Simulation summary

With vdW-DF3-opt1, we obtain for rhombohedral Pb7S2SeTe4 (R3m) a volume of the unit cell (hexagonal axes) of 1289 Å³ and a number of formula units Z of 3.
Calculations on LaCuAl2Ga (Fmm2) with MACE-MPA-0 (machine-learned potential) yield a volume of the unit cell of 391.2 Å³ and a number of atoms in the cell of 20.
Calculations on monoclinic AgBi2PO6 (P2/m) with PBEsol yield a volume of the unit cell (10 atoms) of 139.9 Å³.
Calculations on rock-salt GeS (Fm-3m) with PBEsol yield a volume of the unit cell of 151.5 Å³ and a number of formula units Z of 4.
Calculations on tetragonal CaBaTi2O6 (P4/mmm) with revPBE yield a volume of the unit cell of 126.0 Å³ and a number of atoms in the cell of 10.
With vdW-DF, we obtain for tetragonal InGaAl2N4 (P-42m) a volume of the unit cell of 100.6 Å³ and a number of atoms in the cell of 8.
With EAM (force field), we obtain for Ti2TaMo3 (P4mm) a volume of the unit cell of 98.86 Å³ and a number of atoms in the cell of 6.
Calculations on tetragonal Fr2WOCl5 (I4mm) with PBEsol yield a volume of the unit cell (Z = 2) of 540.2 Å³.
With r2SCAN, we obtain for rhombohedral CsYSTe (R3m) a volume of the unit cell (hexagonal axes, Z = 3) of 408.6 Å³.
With r2SCAN, we obtain for triclinic Ag2CdGeSSe3 (P1) a volume of the unit cell (Z = 2) of 408.2 Å³.
With r2SCAN+SOC, we obtain for La2YGa (P4/mmm) a volume of the unit cell (4 atoms) of 115.2 Å³ and a volume per atom of 28.80 Å³.
Calculations on LaPd2Si (R-3m) with SevenNet-0 (machine-learned potential) yield a volume of the unit cell (hexagonal axes) of 246.1 Å³ and a number of formula units Z of 3.
With r2SCAN, we obtain for monoclinic BaSi(PO4)2 (C2/m) a volume of the unit cell (Z = 2) of 300.0 Å³.
Calculations on monoclinic C16H12Br2N2 (Cc) with r2SCAN+rVV10 yield a volume of the unit cell (128 atoms) of 1384 Å³.
Calculations on cubic SrPtP (P213) with r2SCAN yield a volume of the unit cell (12 atoms) of 261.8 Å³.
With WC, we obtain for hexagonal SnGe (P63/mmc) a volume of the unit cell of 97.91 Å³ and a number of atoms in the cell of 4.
With LDA, we obtain for hexagonal GdRu2 (P63/mmc) a volume of the unit cell of 203.0 Å³, a number of atoms in the cell of 12 and a volume per atom of 16.92 Å³.
Calculations on monoclinic SrCaRuGa (Pm) with HSE06 yield a volume of the unit cell of 249.4 Å³, a number of formula units Z of 2 and a volume per atom of 31.18 Å³.
Calculations on orthorhombic SrNiSn2 (Cmcm) with r2SCAN+rVV10 yield a volume of the unit cell of 383.8 Å³ and a number of formula units Z of 4.
With r2SCAN, we obtain for triclinic Ca2As2O7 (calcium pyroarsenate) (P-1) a volume of the unit cell (22 atoms) of 285.8 Å³.
Calculations on monoclinic PbHf7O15 (P21) with r2SCAN yield a volume of the unit cell (Z = 2) of 562.6 Å³ and a volume per atom of 12.23 Å³.
Calculations on Y3Ga5 (Cmcm) with PBE yield a volume of the unit cell of 684.8 Å³ and a number of atoms in the cell of 32.
Calculations on tetragonal SrCuSF (P4/nmm) with r2SCAN yield a volume of the unit cell (8 atoms) of 134.5 Å³.
Calculations on tetragonal NdLiOS (P4/nmm) with PBEsol yield a volume of the unit cell (8 atoms) of 127.7 Å³ and a volume per atom of 15.96 Å³.